First-principles data

alpha-Bi2SeO5 (applied [001]–[100] shear of +1.8%) was studied in r2SCAN+D3(BJ), where its average nearest-neighbor distance ⟨d_NN⟩ equals 1.928 angstrom, its min. O–1NN distance equals 1.695 angstrom and its maximum first-shell bond length around oxygen equals 2.447 angstrom.